Mg$_{4}$Rh$_{7}$Ge$_{6}$ in Im$\bar{3}$m, cubic / r²SCAN / total spin moment 0.00 μB per formula unit
Co$_{3}$NiO$_{6}$ in R3, rhombohedral / GGA-PBEsol (remark: another spin order may be lower) / total spin moment 1.00 μB per formula unit
K$_{2}$NaCuGeSi$_{3}$ in Pmn2$_{1}$, orthorhombic / r²SCAN / total spin moment 0.00 μB per formula unit
Fe$_{2}$SiGe in P2$_{1}$, monoclinic / GGA-PBEsol (remark: other calculations of this phase find no net moment) / total spin moment 1.79 μB per formula unit
Mn$_{3}$Pb in Fm$\bar{3}$m, cubic / DFT-LDA (remark: not the ground state) / total spin moment 10.00 μB per formula unit
Fe$_{2}$NiPt$_{8}$ in C2/m, monoclinic / r²SCAN / total spin moment 10.28 μB per formula unit
PbCeThO$_{6}$ in Imm2, orthorhombic / r2SCAN+rVV10 / total spin moment 0.00 μB per formula unit
AuNa<sub>3</sub>Te<sub>2</sub> in Ibam / r2SCAN+rVV10 / total spin moment 0.00 μB per formula unit